Compound, Space group, Method, ⟨V_Bader⟩(Tl) [Å^3], ⟨V_Bader⟩(Tc) [Å^3], ⟨V_Bader⟩(Cl) [Å^3], ⟨V_Bader⟩(F) [Å^3]
tetragonal Tl2TcClF5, "I4mm, no. 107", DFT-r2SCAN, 29.5, 10.4, 26.3, 15.5